According to HSE06+D3, PbMgGa2O4(OH)4 [P-1] has a cell volume V of 283.5 Å³, a number of atoms in the cell of 32 and a volume per atom of 8.860 Å³.
At the r²SCAN-L level, Cu4AgTa [F-43m] shows a cell volume V of 322.7 Å³, a number of atoms in the cell of 24 and a volume per atom of 13.44 Å³.
According to DFT-r2SCAN, ZnMgYCa [P4mm] has a cell volume V (4 atoms) of 105.3 Å³.
According to rVV10, Si2H6O2S [Cmcm] (remark: doubtful: two programs disagree under rVV10) has a cell volume V (Z = 4) of 579.4 Å³.
According to DFT-r2SCAN, Na2YScSeS3 [R3m] has a cell volume V (hexagonal axes) of 530.2 Å³ and a number of formula units Z of 3.
At the DFT-PBEsol level, HfV2As [Cmcm] shows a cell volume V (16 atoms) of 248.2 Å³.
At the SCAN+rVV10 level, TiZr2Sb [P4/mmm] shows a cell volume V (4 atoms) of 81.07 Å³ and a volume per atom of 20.27 Å³.
At the DFT-r2SCAN level, AgCu8 [I4/mmm] shows a cell volume V of 218.2 Å³ and a number of formula units Z of 2.
According to DFT-HSE06, K2CdSnBr6 [R3] has a cell volume V (hexagonal axes, 30 atoms) of 1052 Å³ and a volume per atom of 35.07 Å³.
At the rev-vdW-DF2 level, MoHf3S5Te3 [P3m1] shows a cell volume V (12 atoms) of 281.5 Å³.
According to DFT-r2SCAN, BeCeLaN3 [P21/m] has a cell volume V of 174.5 Å³ and a number of formula units Z of 2.
At the DFT-r2SCAN level, CoFeSi [Pnma] shows a cell volume V (Z = 4) of 132.4 Å³.
According to BEEF-vdW, NbW3C4 [Amm2] has a cell volume V (Z = 2) of 172.8 Å³.
At the rev-vdW-DF2 level, Li2B3N3Br2 [P321] shows a cell volume V (Z = 1) of 161.6 Å³ and a volume per atom of 16.16 Å³.
According to DFT-PBEsol, Hg2CuBS4 [I-4] has a cell volume V of 300.9 Å³ and a number of formula units Z of 2.
According to DFT-PBE, AlGd3B [Pm-3m] has a cell volume V of 128.4 Å³ and a number of formula units Z of 1.